{"compound": "Mg2Rh4TlSn", "space_group": "R-3m", "method": "r2SCAN meta-GGA", "net moment [μB/formula unit]": 0.00}
{"compound": "TiMn7Ge4", "space_group": "C2/m", "method": "DFT-LDA", "remark": "another spin order may be lower", "total magnetic moment per formula unit [μB]": 9.33}